Task: estimate the r2SCAN result for orthorhombic Ba4CrLaO15Ti4 in Cmmm.
Answer: AFM ordering temperature (TN) 85 K, mean-field ordering temperature 296 K, Weiss temperature -294 K, magnon energy bandwidth 53 meV and max. magnon speed 30 km s⁻¹

Task: estimate the r2SCAN+U result for orthorhombic EuLu2O4 in Pnma.
Answer: AFM ordering temperature (TN) 8.2 K, mean-field ordering temperature 29 K, Weiss temperature 27 K, magnon energy bandwidth 4.2 meV, max. magnon speed 0.16 km s⁻¹ and min. magnon speed 0.04 km s⁻¹

Task: estimate the r2SCAN result for orthorhombic CuFeO6Pb2Sr2 in Pmc2_1.
Answer: AFM ordering temperature (TN) 390 K, mean-field ordering temperature 771 K and Weiss temperature -709 K

Task: estimate the r2SCAN result for Mg2MnN2 in C2/m.
Answer: AFM ordering temperature (TN) 647 K, mean-field ordering temperature 1000 K, Weiss temperature -437 K, magnon energy bandwidth 180 meV and max. magnon speed 60 km s⁻¹

Q: What does r2SCAN+rVV10 give for tetragonal Br5FRb2Re in I4mm?
A: The AFM ordering temperature (TN) is 13 K, the mean-field ordering temperature is 32 K, the Weiss temperature is -64 K, the magnon energy bandwidth is 8.3 meV and the max. magnon speed is 6.5 km s⁻¹.

Experimentally, CMnO3 (R-3c) has a Néel temperature of 32.4 K (canted, weak ferromagnet) and a Curie-Weiss temperature of -64.5 K.
Task: estimate the r2SCAN+U result for monoclinic CMnO3 in P2/c.
Answer: AFM ordering temperature (TN) 26 K, mean-field ordering temperature 34 K, Weiss temperature -28 K, magnon energy bandwidth 4.4 meV, max. magnon speed 1.8 km s⁻¹ and min. magnon speed 0.97 km s⁻¹

Task: estimate the r2SCAN+U result for monoclinic NiO6PdY2 in C2/m.
Answer: AFM ordering temperature (TN) 51 K, mean-field ordering temperature 61 K, Weiss temperature -56 K, magnon energy bandwidth 17 meV, max. magnon speed 10 km s⁻¹ and min. magnon speed 8.2 km s⁻¹